Simulation summary

At the r²SCAN level, monoclinic Na3LiZr2O6 [C2/m] shows a magnetic moment of 0.00 μB/formula unit.

According to r2SCAN+rVV10, hexagonal RbSb4O6Cl [P6/mmm] has a net magnetisation of 0.00 μB per formula unit.

According to GGA-PBEsol, HfTiZr4In4 [P4/m] (remark: another spin order may be lower) has a magnetic moment of 1.48 μB per formula unit.

According to r²SCAN, Fe8Sb3As [I4mm] (remark: another spin order may be lower) has a net magnetisation of 21.67 μB per formula unit.

According to r²SCAN, orthorhombic Hf3Zr2MnGaSb2 [Amm2] (remark: another spin order may be lower) has a net moment m per formula unit of 3.40 Bohr magnetons.

According to r2SCAN+rVV10, orthorhombic BiBrCl2 [Pnma] has a magnetic moment of 0.00 μB/formula unit.

At the LDA+SOC level, tetragonal UCoAs2 [P4/nmm] (remark: doubtful) shows a total magnetic moment of 0.15 μB/formula unit.

According to r²SCAN, monoclinic K4Tl2O3 [C2/m] has a net magnetic moment of 0.00 μB/formula unit.

At the r²SCAN level, Ca2AgHgF8 [P-1] shows a magnetic moment of 0.00 μB/formula unit.

At the r²SCAN level, orthorhombic Os2Sn3 [Pbcn] shows a net moment of 0.00 μB/formula unit.

According to r²SCAN, rhombohedral LuZnGaO4 [R3m] has a total spin moment of 0.00 μB/formula unit.

According to r²SCAN, RbPt4Sn12 [Im-3] has a magnetic moment of 0.00 μB per formula unit.

At the r²SCAN level, marcasite-type manganese diantimonide [Pnnm] shows a magnetic moment of 0.00 μB/formula unit.

According to GGA-PBEsol, orthorhombic Ru3Co5 [Cmmm] has a magnetic moment per formula unit of 3.8 μB.

According to r2SCAN+rVV10, orthorhombic SrZrTe3 [Pnma] has a total magnetic moment of 0.00 μB/formula unit.

At the r²SCAN level, Ir2PtInSn2 [Amm2] shows a total spin moment of 0.00 μB per formula unit.

According to r²SCAN, triclinic Pt5SbSe3 [P-1] has a magnetic moment of 0.00 μB/formula unit.

According to r2SCAN+rVV10, monoclinic Rh2WO7 [P21/c] (remark: the magnetic order is undecided) has a total spin moment of 1.63 μB per formula unit.

According to GGA-PBEsol, tetragonal VRuAu2 [P4/mmm] (remark: another spin order may be lower) has a magnetic moment of 1.08 μB per formula unit.

According to r2SCAN+rVV10, tetragonal Cs2NaYBr6 [I4/m] has a magnetic moment per formula unit of 0.00 μB.

According to r²SCAN, double perovskite Ca2WCrO6 has a net moment of 4.0 μB/formula unit.

According to DFT-LDA, hexagonal UHg2 [P6/mmm] (remark: other calculations of this phase find no net moment) has a net moment per formula unit of 2.96 μB.

At the r²SCAN level, tetragonal Ti8Pt8Ge4Si3Sb [I-4m2] shows a net moment per formula unit of 0.00 μB.

At the r2SCAN+rVV10 level, Ge2OCl2 [C2/m] shows a net magnetic moment of 0.00 μB/formula unit.

According to HSE03, Mn3GaP [Pm-3m] (remark: not the ground state) has a net magnetic moment of 11.36 μB/formula unit.

According to HSE06+D3, Bi2Sb2S3 [R-3m] has a net moment per formula unit of 0.00 μB.

At the r²SCAN level, TlVW2O8 [Imma] shows a total magnetic moment of 0.00 μB/formula unit.

According to r2SCAN+rVV10, orthorhombic CdGeAsP [I212121] has a total magnetic moment of 0.00 μB/formula unit.

At the r2SCAN+U level, monoclinic Fe3Ga3O8 [C2/m] shows a net moment per formula unit of 0.00 μB.

At the r²SCAN level, rhombohedral Pb3VO4F3 [R3] shows a total magnetic moment per formula unit of 0.00 μB.

According to r2SCAN+rVV10, SnGeMoSiO6 [R3] (remark: another spin order may be lower) has a total magnetic moment per formula unit of 2.0 μB.

According to r²SCAN, rhombohedral Rb2PbCr2O8 [R-3m] has a magnetic moment of 0.00 μB/formula unit.